Calculated properties

Al₂Te₂Se (space group Cc), temperature: 600, bands: hse06, carriers: electrons, doping: 19 by AMSET without the carriers' screening of phonons (r²SCAN's bands fitted to HSE06's, with spin-orbit coupling) -> AMSET-predicted Seebeck coefficient α at 600 K for 10¹⁹ cm⁻³ electron doping -504 μV K⁻¹, AMSET power factor at 600 K and optimal electron doping 29.3 μW/(cm K²), AMSET-calculated best-axis power factor (PF) at 600 K, maximized over electron concentration 41.6 μW/(cm K²), thermoelectric power factor (PF) anisotropy ratio, best/worst axis, with electron doping optimised for the best axis (AMSET, T = 600 K) 3.5, zT_max (n-type, 600 K, assumed κ_lat) 1.06